[r2SCAN] ScNb2Al4 [I4/mmm]: bulk modulus B_0 = 124 GPa
[HSE06 with spin–orbit coupling] Bi2(SO4)3 [R-3, no. 148], electrons: thermoelectric power at 900 K and a carrier density of 1e+18 cm⁻³ = -725 μV K⁻¹, thermoelectric power at 900 K and a carrier density of 1e+19 cm⁻³ = -527 μV K⁻¹, thermoelectric power at 900 K and a carrier density of 1e+20 cm⁻³ = -328 μV K⁻¹, thermoelectric power at 900 K and a carrier density of 1e+21 cm⁻³ = -123 μV K⁻¹